## MgZnGa in C2/m
r2SCAN meta-GGA results
mean energy for a set of vacant lattice sites: 0.38 eV

## FePd5 in Cmmm
r2SCAN meta-GGA results
mean energy for a set of vacant lattice sites: 1.19 eV